Simulation summary

europium thioaluminate (EuAl2S4) (space group Cccm, no. 66)
functional: r2SCAN meta-GGA
CV at 50 K: 39.2 J/(mol K)
CV at 100 K: 82.6 J/(mol K)
CV at 200 K: 130.9 J/(mol K)
CV at 298 K: 151.2 J/(mol K)
CV at 600 K: 168.0 J/(mol K)
CV at 1000 K: 172.2 J/(mol K)

SnAu2Sb (space group Pm)
functional: DFT (PBEsol)
lowest optical-branch frequency at the BZ center (negative for an imaginary mode): 36.49 1/cm
average linear CTE at 300 K: 16.72 ppm/°C
average Grüneisen parameter at 300 K: 2.544
isobaric heat capacity Cp at T = 300 K: 103.32 J/(mol K)
entropy at 298.15 K: 201.60 J/(mol K)

La6Co13Tl (space group I4/mcm)
functional: r2SCAN meta-GGA
distance to the convex hull: 15 meV atom⁻¹
cohesive energy: 4.44 eV/atom
N(EF): 0.68 per eV per atom
unrenormalised electronic heat capacity coefficient: 32.0 mJ/(mol K²)
density ρ: 7.86 g cm⁻³
DFT+SOC formation energy: -0.091 eV/atom

Mg3Rh3Zn2B (space group P-62m, no. 189)
functional: r2SCAN meta-GGA
distance to the convex hull: 26 meV atom⁻¹
cohesive energy: 3.88 eV/atom
N(EF): 0.23 per eV per atom
unrenormalised electronic heat capacity coefficient: 4.86 mJ/(mol K²)
density ρ: 7.06 g cm⁻³

ordered Cd0.2Zn0.8O (space group Cmc2_1, no. 36)
functional: PET-MAD, harmonic, at constant volume, on a structure that the potential relaxed and DFT didn't
constant-volume heat capacity CV at 298 K (MLIP, harmonic approximation): 40.6 J/(mol K)

germanium nitride (Ge3N4) (space group P-43m, no. 215)
functional: r2SCAN, quasi-harmonic to first order, at constant pressure, with the electrons' part, if any
CP (r²SCAN, T = 300 K): 116.9 J/(mol K)

Cu2HgSiSe2S2 (space group C2, no. 5)
functional: r2SCAN meta-GGA
S_vib(50 K): 46.4 J/(mol K)
S_vib(100 K): 111.2 J/(mol K)
S_vib(200 K): 212.0 J/(mol K)
S_vib(298 K): 281.6 J/(mol K)
S_vib(600 K): 414.4 J/(mol K)
S_vib(1000 K): 514.4 J/(mol K)

HfV2 (space group I4_1/amd, no. 141)
functional: PBEsol+DMFT at 600 K with a fixed double counting, paramagnetic
Eg (DMFT, paramagnetic): 0.0 eV
DMFT mass enhancement: 1.29
γ per formula unit (DMFT): 21.5 mJ/(mol K²)
largest DMFT instantaneous on-site magnetic moment (z component): 1.95 Bohr magnetons
largest persistent on-site moment along one axis in the paramagnetic DMFT solution: 0.47 Bohr magnetons
measured: HfV2 (C15 Laves (MgCu2 type), Fd-3m): band gap 0 eV (a metal, no gap); HfV2 (Laves phase, Fd-3m): Sommerfeld coefficient 65.1 mJ/(mol K²)

americium oxybromide (AmOBr) (space group P4/nmm, no. 129)
functional: r2SCAN+rVV10
CV at 50 K: 27.0 J/(mol K)
CV at 100 K: 45.6 J/(mol K)
CV at 200 K: 61.8 J/(mol K)
CV at 298 K: 67.8 J/(mol K)
CV at 600 K: 72.9 J/(mol K)
CV at 1000 K: 74.1 J/(mol K)

Pd2Au2Zn3 (space group C2/m, no. 12)
functional: r2SCAN meta-GGA
distance to the convex hull: 48 meV atom⁻¹
cohesive energy: 3.15 eV/atom
N(EF): 0.23 per eV per atom
unrenormalised electronic heat capacity coefficient: 3.85 mJ/(mol K²)
density ρ: 11.96 g cm⁻³
DFT+SOC formation energy: -0.372 eV/atom

CuBe2GaTe4 (space group I-42m, no. 121)
functional: r2SCAN+rVV10, harmonic
band-edge frequency ratio f_upper/f_lower of the first phononic bandgap calculated with r2SCAN (1 if no gap exists): 1.06
E_ZPE (r2SCAN): 37.8 meV atom⁻¹
phonon entropy at 298 K calculated with r2SCAN: 263.2 J/(mol K)

Ba2Bi2S5 (space group C2/m)
functional: r2SCAN+rVV10
S_vib(50 K): 60.3 J/(mol K)
S_vib(100 K): 149.4 J/(mol K)
S_vib(200 K): 279.0 J/(mol K)
S_vib(298 K): 362.7 J/(mol K)
S_vib(600 K): 515.7 J/(mol K)
S_vib(1000 K): 630.0 J/(mol K)

Ra4Mo3O10 (space group Immm, no. 71)
functional: r2SCAN+U
distance to the convex hull: 22 meV atom⁻¹
N(EF): 0.22 per eV per atom
unrenormalised electronic heat capacity coefficient: 8.7 mJ/(mol K²)
density ρ: 8.64 g cm⁻³
DFT+SOC formation energy: -2.551 eV/atom

Sr3As4 (space group Fdd2, no. 43), temperature: 300
functional: self-consistent phonons (a learned potential corrected by r2SCAN+rVV10, on DFT's structure as the potential relaxed it when warm)
vibrational entropy at 300 K from SCPH with an r2SCAN-corrected machine-learning potential: 275.8 J/(mol K)
dynamical stabilization temperature (SCPH, r2SCAN-corrected potential): 0.0 K
σ^A (300 K, SCPH, r2SCAN-corrected MLIP, no zero-point motion): 0.21

La6Bi2TeSe3 (space group C2/m, no. 12)
functional: r2SCAN+rVV10
distance to the convex hull: 26 meV atom⁻¹
cohesive energy: 5.29 eV/atom
N(EF): 0.44 per eV per atom
unrenormalised electronic heat capacity coefficient: 12.4 mJ/(mol K²)
density ρ: 7.06 g cm⁻³
DFT+SOC formation energy: -1.861 eV/atom

Nd2Ni2In (space group P4/mbm, no. 127)
functional: r2SCAN meta-GGA
distance to the convex hull: 25 meV atom⁻¹
N(EF): 0.64 per eV per atom
unrenormalised electronic heat capacity coefficient: 7.55 mJ/(mol K²)
density ρ: 8.04 g cm⁻³